CaMgIn2Cl6 [R-3] / r2SCAN+rVV10 / Mg NQCC (absolute value) 0.233 MHz / highest NQR transition frequency for Mg 0.070 MHz / EFG Vzz (In) 1.16 ×10²¹ V/m² / In-site field-gradient asymmetry parameter 0.00 / In NQCC (absolute value) 21.6 MHz / highest NQR transition frequency for In 3.61 MHz
V2Cr3Ge [P63/mmc] / r²SCAN / Cr NQCC (absolute value) 17.9 MHz / highest NQR transition frequency for Cr 9.87 MHz / EFG Vzz (Ge) -11.4 ×10²¹ V/m² / Ge-site field-gradient asymmetry parameter 0.00 / Ge NQCC (absolute value) 54.1 MHz / highest NQR transition frequency for Ge 9.02 MHz
La₂Cu₄InGa₃ [P4̄m2] / r²SCAN / In NQCC (absolute value) 165 MHz / highest NQR transition frequency for In 27.6 MHz
CaGa₂Br₈ [C2/m] / r2SCAN+rVV10 / Ga NQCC (absolute value) 15.6 MHz / highest NQR transition frequency for Ga 7.91 MHz
Cs₃Na₂CuAs₂ [P6₃/mmc] / r2SCAN+rVV10 / Cu NQCC (absolute value) 59.3 MHz / highest NQR transition frequency for Cu 29.7 MHz / EFG Vzz (As) -3.00 ×10²¹ V/m² / As-site field-gradient asymmetry parameter 0.00 / As NQCC (absolute value) 22.6 MHz / highest NQR transition frequency for As 11.3 MHz
Hf₂Zr₂N₃ [C2/m] / r²SCAN / Zr NQCC (absolute value) 1.93 MHz / highest NQR transition frequency for Zr 0.556 MHz
Ti2Cu3Si [P63/mmc] / r²SCAN / Cu NQCC (absolute value) 9.82 MHz / highest NQR transition frequency for Cu 4.93 MHz / EFG Vzz (Si) 0.47 ×10²¹ V/m² / Si-site field-gradient asymmetry parameter 0.00
Ba₂ScAlTe₅ [Cmc2₁] / r2SCAN+rVV10 / Al NQCC (absolute value) 4.32 MHz / highest NQR transition frequency for Al 1.23 MHz
RbKTeF₆ [P3] / r²SCAN / K NQCC (absolute value) 3.47 MHz / highest NQR transition frequency for K 1.74 MHz / EFG Vzz (Te) -21.9 ×10²¹ V/m² / Te-site field-gradient asymmetry parameter 0.00
Ca₂Ir₄ZnP₃ [P4̄m2] / r²SCAN / Zn NQCC (absolute value) 0.371 MHz / highest NQR transition frequency for Zn 0.111 MHz
Sc₃Mg₃IrGe₂ [P6̄2m] / r²SCAN / Mg NQCC (absolute value) 4.95 MHz / highest NQR transition frequency for Mg 1.43 MHz / EFG Vzz (Ge) -2.72 ×10²¹ V/m² / Ge-site field-gradient asymmetry parameter 0.00 / Ge NQCC (absolute value) 12.9 MHz / highest NQR transition frequency for Ge 2.15 MHz
Sc₁₀In₃Sb₃ [P6̄2m] / r²SCAN / Sb NQCC (absolute value) 128 MHz / highest NQR transition frequency for Sb 38.5 MHz
MgTiAu₂ [Pmmm] / r²SCAN / Ti NQCC (absolute value) 11.8 MHz / highest NQR transition frequency for Ti 2.52 MHz